tetragonal Cr2CuO4 (I4_1/amd, tetragonal) by HSE06 → unit-cell volume 282.2 Å³, number of formula units Z 4, volume per atom 10.08 Å³
Cu2MgS4Sb (I-42m, tetragonal) by r2SCAN → unit-cell volume 340.7 Å³, number of atoms in the cell 16
Cd2PbSe3 (C2/c, monoclinic) by PBEsol → unit-cell volume 578.6 Å³, number of formula units Z 4, volume per atom 24.11 Å³
Al3Mg8 (P-1, triclinic) by r2SCAN → unit-cell volume 464.2 Å³, number of formula units Z 2
Hg2InLiTe4 (I-42m, tetragonal) by PBEsol → unit-cell volume (16 atoms) 533.8 Å³
F7MnSbZn (P1, triclinic) by r²SCAN+rVV10 → unit-cell volume (20 atoms) 259.4 Å³
Cs5RbCl2Br4 (C2/m) by MACE-MPA-0 (machine-learned potential) → unit-cell volume 1115 Å³, number of atoms in the cell 24
Al3Mn2 (P4_132, cubic) by r2SCAN → unit-cell volume (Z = 4) 279.4 Å³
AlAs2Ga7Sb6 (R3m, rhombohedral) by PBEsol → unit-cell volume (hexagonal axes) 1306 Å³, number of formula units Z 3, volume per atom 27.20 Å³
Be4Li (P-3m1, trigonal) by PBEsol → unit-cell volume (5 atoms) 43.85 Å³, volume per atom 8.770 Å³
AgAu2Nb (P4/mmm, tetragonal) by PBEsol → unit-cell volume (4 atoms) 67.54 Å³, volume per atom 16.88 Å³
AlHf2Nb (P4/mmm, tetragonal) by r2SCAN → unit-cell volume (4 atoms) 77.32 Å³
GaS3Sm (Pnma, orthorhombic) by r2SCAN → unit-cell volume 429.4 Å³, number of formula units Z 4, volume per atom 21.47 Å³
FeSi-type MnSi by MACE-MPA-0 (machine-learned potential) → unit-cell volume (Z = 4) 94.10 Å³
MgPd5 (C2/m, monoclinic) by HSE06 → unit-cell volume (12 atoms) 181.6 Å³
F3FrK2 (P-3m1, trigonal) by r2SCAN → unit-cell volume (Z = 1) 132.3 Å³, volume per atom 22.05 Å³
Au2O3Sb (C2/m, monoclinic) by r²SCAN+rVV10 → unit-cell volume (Z = 16) 1415 Å³
C4KTe4Zr6 (P2/m, monoclinic) by r²SCAN+rVV10 → unit-cell volume 313.9 Å³, number of formula units Z 1
fcc Pb by r2SCAN → unit-cell volume (4 atoms) 124.6 Å³
N4NbZr3 (P-6m2, hexagonal) by r2SCAN → unit-cell volume 93.36 Å³, number of atoms in the cell 8
GeSb2 (P-3m1, trigonal) by r²SCAN+rVV10 → unit-cell volume (Z = 2) 158.3 Å³
AuCu2GeTe4 (Ama2, orthorhombic) by SevenNet-0 (machine-learned potential) → unit-cell volume (32 atoms) 903.6 Å³, volume per atom 28.24 Å³
RuRh3 (Cmmm) by BEEF-vdW → unit-cell volume (8 atoms) 113.5 Å³
CuNi4Ti (R3m, rhombohedral) by LDA → unit-cell volume (hexagonal axes, Z = 3) 200.7 Å³
AsBi2PSc4 (P2/m, monoclinic) by BEEF-vdW → unit-cell volume 187.9 Å³, number of formula units Z 1
cubic NZr by BEEF-vdW → unit-cell volume (Z = 4) 97.52 Å³, volume per atom 12.19 Å³
Cu4Ga3Nb6 (P2_12_12_1, orthorhombic) by r2SCAN → unit-cell volume (52 atoms) 779.5 Å³, volume per atom 14.99 Å³
Pt3In2Sb (Cmcm) by r²SCAN+rVV10 → unit-cell volume (24 atoms) 483.6 Å³, volume per atom 20.15 Å³
Al3GaNbZr (R3m, rhombohedral) by PET-MAD-S 1.6 (machine-learned potential) → unit-cell volume (hexagonal axes) 292.8 Å³, number of formula units Z 3
Cd2CuGaS4 (Cm, monoclinic) by MACE-MPA-0 (machine-learned potential) → unit-cell volume 375.9 Å³, number of atoms in the cell 16
Pb6SSe3Te2 (P3m1, trigonal) by RPBE → unit-cell volume (Z = 1) 393.0 Å³, volume per atom 32.75 Å³
Cu2In2OS3 (Cm, monoclinic) by r2SCAN → unit-cell volume 322.1 Å³, number of atoms in the cell 16